Calculated properties

According to r2SCAN+U, CoPtF6 [No. 163] (remark: without LO-TO splitting) has a top zone-centre optical mode of 630 1/cm. At the DFT-PBEsol level, AgGa2AsTe2 [No. 119] (remark: without LO-TO splitting) shows a top zone-centre optical mode of 243 1/cm. At the DFT-PBEsol level, NbVRuC [No. 164] (remark: without LO-TO splitting) shows a top zone-centre optical mode of 689 1/cm. According to r2SCAN+rVV10, Bi6MnTe10 [No. 166] (remark: without LO-TO splitting) has a top zone-centre optical mode of 155 1/cm. At the hybrid DFT (HSE06) level, SrRu2GeP [No. 107] (remark: without LO-TO splitting) shows a top zone-centre optical mode of 371 1/cm. According to rVV10, ordered WSe1.25Te0.75 [No. 156] (remark: without LO-TO splitting) has a top zone-centre optical mode of 280 1/cm. At the DFT-PBEsol level, CuSn2GaO4 [No. 12] (+1% uniaxial strain along [001]) (remark: without LO-TO splitting) shows a top zone-centre optical mode of 635 1/cm. At the DFT (r2SCAN) level, AuAgSb4 [P2/m] (remark: without LO-TO splitting) shows a top zone-centre optical mode of 131 1/cm. According to DFT-PBEsol, RuAuF6 [No. 163] (remark: without LO-TO splitting) has a top zone-centre optical mode of 611 1/cm. At the DFT-PBEsol level, MgSn4Se5 [No. 166] (+1% biaxial strain in the (0001) plane, other dimensions held) (remark: without LO-TO splitting) shows a top zone-centre optical mode of 221 1/cm. At the DFT-PBEsol level, ordered Hf0.5Zr0.5VGe [No. 107] (on the lattice of HfZrNb2Ge2) (remark: without LO-TO splitting) shows a top zone-centre optical mode of 248 1/cm. At the PET-OMAD-S (machine-learned potential) level, Sn3Ge4C [No. 156] (+1% uniaxial strain along [0001]) (remark: without LO-TO splitting) shows a top zone-centre optical mode of 566 1/cm. At the DFT (r2SCAN) level, Ti3Te [Cmcm] (remark: without LO-TO splitting) shows a top zone-centre optical mode of 286 1/cm. According to DFT (r2SCAN), Ni3Ti-type TiPt3 (remark: without LO-TO splitting) has a top zone-centre optical mode of 245 1/cm. At the DFT-PBEsol level, Mg3CdHg2Se6 [C2/m] (on the lattice of Mg3CdHg2S6) (remark: without LO-TO splitting) shows a top zone-centre optical mode of 353 1/cm. According to DFT (r2SCAN), CsCl-type LaIn (remark: without LO-TO splitting) has a top zone-centre optical mode of 99 1/cm.